Calculated properties

Within DFT (r2SCAN), Pt<sub>2</sub>PdRh<sub>9</sub> [P4/mmm] is found to have an average net Bader charge per Rh atom of 0.07 e, an average net Bader charge per Pd atom of -0.08 e and an average net Bader charge per Pt atom of -0.30 e.
Pd<sub>3</sub>CoLa<sub>2</sub>Ge<sub>4</sub> [P4mm] was studied in DFT (r2SCAN), where its electric field gradient V<sub>zz</sub> at Co equals -1.35 ×10²¹ V/m², its asymmetry parameter of the electric field gradient at Co equals 0.00, its modulus of the cobalt nuclear quadrupole coupling e²Qq/h equals 13.7 MHz and its highest nuclear quadrupole resonance frequency of cobalt equals 2.93 MHz.
Within DFT (r2SCAN), SnGaSr [P-6m2] is found to have a reflectivity for light of wavelength 450 nm of 40 %, a reflectivity for light of wavelength 550 nm of 48 %, a reflectivity for light of wavelength 633 nm of 35 % and a reflectivity for light of wavelength 650 nm of 33 %.
GaY<sub>2</sub>Lu<sub>2</sub>N<sub>5</sub> [R-3m] was studied in r²SCAN+D3(BJ), where its electron effective mass m* equals 0.28 m₀.
amorphous Sb8As6Te86 was studied in r²SCAN+rVV10 (remark: a learned potential made the glass; its conductivities tend to be high), where its minimum thermal conductivity at 300 K (Cahill-Pohl model) equals 0.22 W m-1 K-1, its high-temperature limit of the Cahill-Pohl minimum thermal conductivity equals 0.23 W m-1 K-1, its longitudinal speed of sound equals 2.14 km s⁻¹ and its transverse sound velocity equals 1.14 km s⁻¹.
YMoO3 [Pnma] was studied in r²SCAN+U, where its RMS atomic displacement (Y, a axis, 298 K) equals 0.063 Å, its r.m.s. amplitude of vibration of yttrium parallel to the b axis at 298 K equals 0.089 Å, its rms displacement of Y along c at 298 K equals 0.073 Å, its RMS atomic displacement (Mo, a axis, 298 K) equals 0.054 Å, its r.m.s. amplitude of vibration of molybdenum parallel to the b axis at 298 K equals 0.061 Å and its rms displacement of Mo along c at 298 K equals 0.058 Å.
Within DFT (r2SCAN), Al<sub>2</sub>Pt<sub>2</sub>NiFeTi<sub>2</sub> [P-4m2] is found to have a number of 5d electrons per platinum atom in filled states of 8.9, an occupied Pt 5d band center relative to the Fermi level of -4.75 eV, a number of 3p electrons per aluminum atom in filled states of 2.6 and an occupied Al 3p band center relative to the Fermi level of -3.96 eV.
AgTiF6 [C2/m] was studied in r²SCAN+rVV10, where its number of 4d electrons per silver atom in filled states equals 9.2, its occupied Ag 4d band center relative to the valence band maximum equals -2.06 eV, its number of 3d electrons per titanium atom in filled states equals 1.7, its occupied Ti 3d band center relative to the valence band maximum equals -3.87 eV, its number of 2p electrons per fluorine atom in filled states equals 5.5 and its occupied F 2p band center relative to the valence band maximum equals -2.86 eV.
Cd<sub>5</sub>V<sub>4</sub>O<sub>12</sub> [C2/c] (cell parameters taken from V<sub>4</sub>Mn<sub>5</sub>O<sub>12</sub>) was studied in mBEEF, where its maximum spin magnetic moment on a single atom equals 1.878 μ_B.
Within DFT (r2SCAN), Ti3O3N2 [Cmc21] is found to have an upper-bound estimate of the polarization reversal barrier E<sub>b</sub> of 108 meV/atom, a polar well depth ΔE per atom (upper bound) of 108 meV/atom, an upper bound on the theoretical polarization switching field of 36.7 MV/cm and an excess energy of the non-polar reference phase over the polar crystal of 108 meV/atom.
In<sub>2</sub>Mg<sub>3</sub>Ba [P6<sub>3</sub>/mmc] was studied in DFT (r2SCAN), where its E<sub>f</sub> equals -0.3 eV per atom.
Within HSE06+D3, HfS<sub>2</sub> (hafnium disulphide) [R-3m] (pressurized to 1.5 GPa) is found to have a calculated E<sub>gap</sub> of 1.6 eV. In the lab, HfS2 (P-3m1) at ambient pressure shows a band gap of 1.96 eV (indirect).
NiCoTe<sub>2</sub>O<sub>6</sub> [C2] was studied in r²SCAN+U (remark: without LO-TO splitting), where its highest phonon wavenumber at q = 0 (without LO–TO splitting) equals 732 cm⁻¹.
Within DFT (r2SCAN), La<sub>3</sub>BO<sub>3</sub>N<sub>2</sub> [Pnma] is found to have a volume of 14 A^3/atom.
Within r²SCAN+rVV10 shifted to the HSE06 gap, C<sub>23</sub>H<sub>15</sub>NO [P-1] is found to have a calculated optical absorption onset relative to E<sub>g</sub> of 0.10 eV, a direct absorption onset at α = 10 μm⁻¹ of 2.12 eV and an ideal solar conversion efficiency of a 0.5 micron thick PV cell without phonon-assisted absorption of 20.6 %.
Within DFT (r2SCAN), Cr<sub>5</sub>CsS<sub>8</sub> [C2/m] is found to have a K/μ of 1.60, a longitudinal sound velocity of 5.43 km s⁻¹, a transverse wave speed c<sub>T</sub> of 3.17 km s⁻¹, an average elastic wave velocity v<sub>m</sub> of 3.52 km s⁻¹, a Debye temperature θ<sub>D</sub> of 391 K and an amorphous limit of the lattice thermal conductivity of 0.91 W m-1 K-1.
In<sub>2</sub>IrY<sub>5</sub> [Pnma] was studied in DFT (r2SCAN), where its Y-4d N(E<sub>F</sub>) per eV per Y atom equals 0.55, its Ir-5d N(E<sub>F</sub>) per eV per Ir atom equals 0.11, its In-5s N(E<sub>F</sub>) per eV per In atom equals 0.009 and its In-5p N(E<sub>F</sub>) per eV per In atom equals 0.41.
MgZnTe2 [Pmc21] (+1.2% biaxial strain in the (100) plane) was studied in r²SCAN+D3(BJ)-ATM, where its mean electronic dielectric constant ε<sub>∞</sub> equals 6.173 and its polarization-averaged long-wavelength refractive index equals 2.485.
W2(PO4)3 [R-3] was studied in r²SCAN+U, where its dE_g/dP equals 8.3 meV/GPa, its calculated volume deformation potential of the band gap a<sub>V</sub> equals -0.53 eV, its calculated a<sub>V</sub> (lowest direct gap) equals -0.49 eV, its logarithmic derivative of the magnetic moment with respect to volume equals -0.02 and its incompressibility K equals 64.5 GPa.
Zr<sub>5</sub>N<sub>6</sub> [C2/m] was studied in DFT (r2SCAN), where its E<sub>f</sub> equals -1.8 eV per atom.
Mo<sub>2</sub>LaCaO<sub>6</sub> [Pm] was studied in r²SCAN+U, where its E<sub>f</sub> equals -2.8 eV per atom.
Within DFT-PBEsol, epsilon-tetramanganese nitride (pressurized to 12 GPa) is found to have a lowest ω<sub>opt</sub>(Γ) (< 0 if imaginary) of 127.3 cm⁻¹.
SrLiP [Pnma] was studied in a fit to the RPA's screening (on r²SCAN's bands), where its screening parameter μ equals 1.19 Å⁻¹.
CoTeO<sub>3</sub> (cobalt tellurite) [Pnma] was studied in r²SCAN+U, where its bulk elastic modulus equals 100 GPa.
GdKO<sub>2</sub> [R-3m] was studied in DFT (r2SCAN), where its Weiss constant θ equals -25 K.
CuIn2AsTe2 [Cm] (temperature: 300, grain: 20) was studied in Boltzmann equation in r²SCAN+rVV10, where its average lattice thermal conductivity at 300 K from the Boltzmann transport equation with r2SCAN equals 7.25 W m-1 K-1, its κ<sub>lat</sub> along the lowest-conductivity axis (T = 300 K, BTE, r²SCAN) equals 6.65 W m-1 K-1, its κ<sub>L</sub> anisotropy (max/min) at 300 K from the r²SCAN phonon BTE equals 1.21, its r2SCAN Boltzmann-equation mean phonon linewidth relative to frequency at 300 K equals 1.73 %, its proportion of κ<sub>L</sub> due to wave-like phonon tunnelling at 300 K (Boltzmann equation, r2SCAN) equals 0.95 % and its average lattice thermal conductivity at 300 K for a grain size of 20 nm (r2SCAN+rVV10) equals 1.73 W m-1 K-1.
8H-ZnS [P63mc] (at 600 K) was studied in DFT (r2SCAN), where its lattice thermal conductivity κ<sub>L</sub> in the a direction equals 13 W m-1 K-1, its LTC along the b-axis equals 13 W m-1 K-1 and its LTC along the c-axis equals 10 W m-1 K-1.
Within r²SCAN+U, KV4(P4O13)(PO4)(P2O7) [P-1] is found to have a m*<sub>h</sub> (∥ [111]) of 15 m₀.
celestine (SrSO4) [Pnma] was studied in RPBE, where its E<sub>f</sub> equals -2.0 eV per atom. Experimentally, it has a formation enthalpy of -345.3 kcal/mol (celestite, 298 K).
Cd2Mg4S3Se3 [P3m1] was studied in DFT-PBEsol, where its electron effective mass m* equals 0.17 m₀.
A Cl-for-O substitution in Ga<sub>6</sub>Ca<sub>5</sub>O<sub>14</sub> [Cmc2<sub>1</sub>] (Wyckoff site 8b, x = 0.16, y = 0.15, z = 0.91) was studied in r²SCAN with HSE06 band edges, where its unpaired electron count at charge +1 equals 0.00, its unpaired electron count at charge 0 equals 1 and its unpaired electron count at charge -1 equals 0.00.
antiperovskite AlLa<sub>3</sub>C was studied in DFT (r2SCAN), where its calculated E<sub>gap</sub> equals 0.0 eV.